Calculated properties

- zinc-blende aluminium arsenide(1 0 0) surface in F-43m, no. 216, terminated by half a plane of Al, with As beneath: DFT-r2SCAN outer atoms move out from slab middle (Al) -1.36 Å
- intermetallic Ti8NiPd3 in P4/mmm, no. 123: DFT-r2SCAN formation energy -0.4 eV/atom
- ScHfCu4 in P4/mmm: DFT-r2SCAN mean Bader charge (Sc) 1.52 e, mean Bader charge (Hf) 1.45 e, mean Bader charge (Cu) -0.74 e
- kesterite copper zinc tin selenide: HSE06 + spin-orbit coupling hole mass in the heaviest direction 0.68 m_e, hole density of states mass 0.80 m_e, effective density of valence states at 300 K 1.8e+19 per cm³
- layered lithium niobite, neutral lithium monovacancy (VLi), Li-rich conditions: DFT-r2SCAN formation energy 2.2 eV
- K2PdS8O26(0 1 0) surface in P-1, no. 2, O-terminated, with O and O beneath: DFT-r2SCAN outer atoms move out from slab middle (O) 0.00 Å
- intermetallic ScIr2Al in P4/mmm, no. 123: DFT-r2SCAN field gradient Vzz (Sc) 0.94 ×10²¹ V/m², field gradient's asymmetry (Sc) 0.00, quadrupole coupling size (Sc) 5.01 MHz, highest NQR line (Sc) 1.07 MHz, field gradient Vzz (Al) -0.93 ×10²¹ V/m², field gradient's asymmetry (Al) 0.00
- BaGa2B2O7 in Cmcm, no. 63: DFT-HSE06 computed band gap 6.0 eV
- SrAgP (strontium silver phosphide) in P-6m2, no. 187: DFT-PBEsol elastic constant C13 25.82 GPa, elastic constant C33 94.02 GPa, elastic constant C44 27.57 GPa, Drude plasma energy (mean over directions) 1.866 eV, Drude plasma energy (in the basal plane) 2.031 eV, Drude plasma energy (along c) 1.482 eV
- intermetallic Y15PdAu16 in Fm-3m, no. 225: DFT-r2SCAN magnetic moment 0.0 μB/atom
- trimagnesium diantimonide (Mg3Sb2) in I41/acd, no. 142: r²SCANh magnetic moment 0.0 μB/atom
- AuVI6 in C2/m: r²SCAN+U+rVV10 field gradient Vzz (V) 5.47 ×10²¹ V/m², field gradient's asymmetry (V) 0.97, quadrupole coupling size (V) 6.88 MHz, highest NQR line (V) 1.32 MHz
- Ag3P2O7 in Imma: DFT-r2SCAN elastic constant (C44) 23.8 GPa, elastic constant (C55) 24.3 GPa, elastic constant (C66) 23.8 GPa
- pyrochlore potassium metatantalate: DFT-r2SCAN magnetic moment 0.0 μB/atom
- intermetallic Ag3Au4Ga in I4/mmm, no. 139: DFT-r2SCAN formation energy -0.1 eV/atom
- C2H4O in P21/c, no. 14: r²SCAN+rVV10 elastic constant (C44) 8.2 GPa, elastic constant (C55) 7.1 GPa, elastic constant (C66) 4.3 GPa, elastic constant (C15) 0.1 GPa, elastic constant (C25) -0.7 GPa, elastic constant (C35) 2.5 GPa